ordered ScSb0.5As0.5 (P4/mmm, #123) was studied in PBEsol, where its average DOS within approximately ±0.4 eV of the Fermi level equals 0.181 states/eV per atom, its arithmetic mean of the Voigt and Reuss shear moduli equals 45.10 GPa, its E_Hill equals 113.9 GPa, its maximum zone-centre vibrational frequency of the computational cell equals 271.9 cm⁻¹, its ΔE_mix vs. Fm-3m ScSb and Fm-3m ScAs equals 63.66 meV per atom and its VRH Poisson's ratio equals 0.263.
Within r2SCAN, CdPa4O10 (I4/m, #87) is found to have a cadmium electric field gradient (Vzz) of 0.16 ×10²¹ V/m² and an electric field gradient asymmetry η at the cadmium nucleus of 0.00.
Within r2SCAN, V5Pd4Pt (P4/mmm, #123) is found to have a shear modulus of 82.5 GPa, an E-modulus of 213 GPa, a Poisson's ratio ν of 0.29, a mass density of 10.2 g/cc, a bulk modulus of elasticity of 169 GPa and an A^U of 2.3.
Within r2SCAN+rVV10, Bi3AsTe3S3 (R3m, #160) is found to have an average Bader volume of Bi of 23.9 Å3, an average Bader volume of As of 20.1 Å3, an average Bader volume of Te of 37.9 Å3 and an average Bader volume of S of 27.2 Å3.
Within r2SCAN+rVV10, YGeBi (Cmcm, #63) is found to have a L* of 78, an a* (CIELAB colour) of 3, a yellowness (b*) of 1 and a CIELAB chroma of 3.
A (100) slab of LaRh2Bi2 (P21/m, #11) (top layer Bi, then RhBi) was studied in r2SCAN, where its outward displacement of the outermost Bi atoms relative to the slab centre equals 0.13 Å.
Within HSE06, an arsenic dopant on a silicon site (next to 4 Mo, 2 Si and 4 Ti) in Ti4Mo2Si5 (C2/c, #15) (1 in every 20 substituted) is found to have a substitution energy of 0.67 eV.
Within MACE-MPA-0 (machine-learned potential), Co2Ni3Cu2Al7 (Amm2, #38) is found to have an E_form of -0.52 eV per atom.
CaAg2ZnF8 (P-1, #2) was studied in r2SCAN, where its net magnetization equals 0.00 μB per atom.
Within r2SCAN, SrCu5Ge2 (Immm, #71) is found to have a Ge quadrupolar coupling constant CQ (absolute value) of 25.3 MHz and a Ge NQR frequency ν_NQR (highest line) of 4.20 MHz.
Ge3Si6C (Cm) (+3% uniaxial strain along [001], other dimensions held) was studied in GFN1-xTB (tight binding), where its strain energy per atom equals 9.341 meV per atom and its uniaxial normal stress (compression negative) equals 4.744 GPa.
Li3Co4Ni2Ge3 (Imm2, #44) was studied in PET-OMat-S (machine-learned potential), where its E_form equals -0.28 eV per atom.